DFT results

Calculations on BaWS4 (space group I41/acd) with r²SCAN yield a unit cell volume of 3036 Å³ and a number of formula units Z of 16. With LDA, we obtain for CdZn₄Te₅ (space group R3m) a unit cell volume (hexagonal axes) of 855.9 Å³, a number of formula units Z of 3 and a volume per atom of 28.53 Å³. With r²SCAN, we obtain for CsCuHfS₃ (space group P2₁/m) a unit cell volume of 297.0 Å³ and a number of atoms in the cell of 12. Calculations on HfZrMo₄ (space group F4̄3m) with GGA-PBEsol yield a unit cell volume of 424.2 Å³ and a number of formula units Z of 4. With HSE, we obtain for BeZnS2 (space group Pmn21) a unit cell volume of 135.5 Å³ and a number of formula units Z of 2. With SevenNet-0 (machine-learned potential), we obtain for tetragonal strontium titanate a unit cell volume of 245.1 Å³ and a number of formula units Z of 4. With SevenNet-l3i5 (machine-learned potential), we obtain for PdAu2F5 (space group C2/m) (remark: doubtful: it relaxed to a cell whose proportions differ from the given one's by over 8%) a unit cell volume (16 atoms) of 297.9 Å³ and a volume per atom of 18.62 Å³. With r²SCAN, we obtain for ThFe₄Co (space group P6̄m2) a unit cell volume (6 atoms) of 90.96 Å³. Calculations on HfTiN (space group P4/nmm) with HSE yield a unit cell volume of 81.59 Å³ and a number of formula units Z of 2. With GGA-PBE, we obtain for SnSi₄C₅ (space group Imm2) a unit cell volume of 230.0 Å³ and a number of formula units Z of 2. With r²SCAN, we obtain for Ti₂Ni₃Pt₃ (space group P6₃/mmc) a unit cell volume (16 atoms) of 215.0 Å³ and a volume per atom of 13.44 Å³. Calculations on ZrHf3Si4 (space group Pm) with PET-OMAD-S (machine-learned potential) yield a unit cell volume (8 atoms) of 134.9 Å³.